Computed values

We ran DFT (PBEsol) on NbSb2 (No. 12) and found that its average first-shell bond length around the Sb site is 2.992 Å.